{"formula": "Ag2ZnSiSe4 (110) surface", "sg": "I-4", "xc": "r²SCAN+rVV10", "surface energy [J/m2]": 0.6}
{"formula": "BaLu2O4 (410) surface", "sg": "Pnma", "xc": "r²SCAN+rVV10", "surface energy [J/m2]": 1.4}
{"formula": "Zr5Se8 (100) surface", "sg": "Cm", "xc": "r²SCAN+rVV10", "surface energy [J/m2]": 0.2}
{"formula": "CaCu2F9 (01-12) surface", "sg": "P321", "case": "outermost layer CuF2, subsurface F", "xc": "r2SCAN", "remark": "The electron affinity lies outside the usual range, so it may be wrong", "surface energy [J/m2]": 0.4}
{"formula": "Ni3InGa2 (30-31) surface", "sg": "P6/mmm", "case": "no spin", "xc": "PBEsol", "surface energy [J/m2]": 1.6}
{"formula": "Mn6FeCo5 (010) surface", "sg": "Immm", "xc": "r2SCAN", "surface energy [J/m2]": 2.3}
{"formula": "Pd2Au3 (100) surface", "sg": "Cmcm", "xc": "r2SCAN", "surface energy [J/m2]": 1.3}
{"formula": "NiAu6Cu5 (001) surface", "sg": "Immm", "case": "11.9 Å film", "xc": "PET-OMat-S (machine-learned potential)", "surface energy [J/m2]": 1.1}
{"formula": "HoCuIn", "sg": "P-62m", "case": "(0001) surface", "xc": "r2SCAN", "surface energy [J/m2]": 1.4}
{"formula": "Na2HgGeTe4 (110) surface", "sg": "I-42m", "xc": "r2SCAN", "surface energy [J/m2]": 0.2}
{"formula": "Ag2FeSbC2O4F12 (101) surface", "sg": "Cm", "xc": "r²SCAN+rVV10", "remark": "may be polar", "surface energy [J/m2]": 0.3}
{"formula": "KMoPO5Cl", "sg": "P4/nmm", "case": "(100) surface, 9.7 Å film", "xc": "r2SCAN", "surface energy [J/m2]": 0.5}
{"formula": "MgPd6Zn5 (010) surface", "sg": "Cmmm", "case": "6.1 Å film", "xc": "r2SCAN", "surface energy [J/m2]": 1.5}
{"formula": "Sr3Pd2Sn4 (010) surface", "sg": "C2/m", "case": "outermost layer Sr3Pd2Sn4, subsurface Sr3Pd2Sn4", "xc": "r2SCAN", "surface energy [J/m2]": 0.8}
{"formula": "Zr2AuN (001) surface", "sg": "Cmcm", "xc": "r2SCAN", "surface energy [J/m2]": 1.8}
{"formula": "Ni5Ga3", "sg": "Cmmm", "case": "(221) surface, ending in NiGa over Ni3Ga", "xc": "r2SCAN", "surface energy [J/m2]": 1.6}
{"formula": "Pd6Au2Ag (100) surface", "sg": "C2/m", "case": "8.4 Å film", "xc": "TM", "remark": "doubtful: it includes the strain energy of another functional's geometry", "surface energy [J/m2]": 2.0}
{"formula": "Pt3Te8 (11-20) surface", "sg": "R-3", "xc": "r²SCAN+rVV10", "surface energy [J/m2]": 0.5}
{"formula": "W4Mn (100) surface", "sg": "I4/m", "case": "6.9 Å film", "xc": "r²SCAN+rVV10", "remark": "doubtful: it includes the strain energy of another functional's geometry", "surface energy [J/m2]": 3.8}
{"formula": "Sc5Ir4Ga (100) surface", "sg": "Cmmm", "xc": "r2SCAN", "surface energy [J/m2]": 1.8}
{"formula": "Mg3Ni4P4", "sg": "Immm", "case": "(121) surface, no spin", "xc": "r2SCAN", "surface energy [J/m2]": 0.9}
{"formula": "ZrNb3Fe8 (01-12) surface", "sg": "P3m1", "xc": "PBEsol", "surface energy [J/m2]": 3.1}
{"formula": "TiTa5C3 (010) surface", "sg": "C2/m", "xc": "r2SCAN", "surface energy [J/m2]": 3.1}
{"formula": "CuNi2O4 (110) surface", "sg": "I41/amd", "xc": "r2SCAN", "surface energy [J/m2]": 1.0}
{"formula": "Fe5Si3 (101) surface", "sg": "I4/mcm", "xc": "r2SCAN", "surface energy [J/m2]": 1.8}
{"formula": "Pd2AuIn2 (100) surface", "sg": "P4/mbm", "case": "11.1 Å film", "xc": "WC", "remark": "doubtful: it includes the strain energy of another functional's geometry", "surface energy [J/m2]": 1.5}
{"formula": "TaNb3Mn8Sn4 (210) surface", "sg": "Pm-3m", "xc": "PBEsol", "surface energy [J/m2]": 2.1}
{"formula": "NiAs2", "sg": "C2/c", "case": "(201) surface, no spin", "xc": "r2SCAN", "surface energy [J/m2]": 0.9}
{"formula": "YCuAl (10-10) surface", "sg": "P-62m", "xc": "r2SCAN", "surface energy [J/m2]": 1.5}
{"formula": "BaZn3GeN4", "sg": "Cm", "case": "(001) surface", "xc": "r2SCAN", "surface energy [J/m2]": 0.8}
{"formula": "weberite-type Sm3NbO7 (101) surface", "sg": "Cmcm", "xc": "r2SCAN", "remark": "may be polar", "surface energy [J/m2]": 1.2}
{"formula": "Mn2Ir (102) surface", "sg": "I4/mmm", "xc": "r2SCAN", "surface energy [J/m2]": 2.3}